Within r2SCAN meta-GGA, Mg2Ir5BeB2 (space group No. 127) is found to have an elongation of the equilibrium shape of 1.06, a flatness of the equilibrium shape of 1, a share of the equilibrium shape on its main form of face of 28 %, a mean surface energy of the equilibrium shape of 2.262 J/m², a formation energy of a 5 nm particle of -0.339 eV per atom and a sphericity of the equilibrium shape of 0.95.
Within r2SCAN meta-GGA, Zr2C (space group No. 164) is found to have an elongation of the equilibrium shape of 1, a flatness of the equilibrium shape of 1.392, a share of the equilibrium shape on its main form of face of 49 %, a mean surface energy of the equilibrium shape of 1.73 J/m², a formation energy of a 5 nm particle of -0.443 eV per atom and a sphericity of the equilibrium shape of 0.89.
Within r2SCAN+rVV10, InGaO2 (space group No. 166) is found to have an elongation of the equilibrium shape of 1, a flatness of the equilibrium shape of 1.62, a share of the equilibrium shape on its main form of face of 27 %, a mean surface energy of the equilibrium shape of 1.101 J/m², a formation energy of a 5 nm particle of -1.587 eV per atom and a sphericity of the equilibrium shape of 0.89.
La3Si2 (space group No. 127) was studied in r2SCAN+rVV10, where its elongation of the equilibrium shape equals 1.05, its flatness of the equilibrium shape equals 1, its share of the equilibrium shape on its main form of face equals 43 %, its mean surface energy of the equilibrium shape equals 1.10 J/m², its formation energy of a 5 nm particle equals -0.477 eV per atom and its sphericity of the equilibrium shape equals 0.97.
Within r2SCAN meta-GGA, RaPd5 (space group No. 62) is found to have an elongation of the equilibrium shape of 1.24, a flatness of the equilibrium shape of 1.04, a share of the equilibrium shape on its main form of face of 34 %, a mean surface energy of the equilibrium shape of 1.02 J/m², a formation energy of a 5 nm particle of -0.074 eV per atom and a sphericity of the equilibrium shape of 0.94.
Within r2SCAN meta-GGA, YAu2 (space group No. 139) is found to have an elongation of the equilibrium shape of 1.22, a flatness of the equilibrium shape of 1, a share of the equilibrium shape on its main form of face of 34 %, a mean surface energy of the equilibrium shape of 1.16 J/m², a formation energy of a 5 nm particle of -0.723 eV per atom and a sphericity of the equilibrium shape of 0.93.